First-principles data

Task: estimate the DFT (r2SCAN) result for orthorhombic Mg4Ru5P2 (Pbam, no. 55).
Answer: average atomic basin volume of magnesium from Bader analysis 5.8 Å³, average atomic basin volume of ruthenium from Bader analysis 22.9 Å³ and average atomic basin volume of phosphorus from Bader analysis 13.1 Å³

Task: estimate the r2SCAN+rVV10 result for monoclinic CsK2OsBr8 (P2/m, no. 10).
Answer: J_s 0.008 T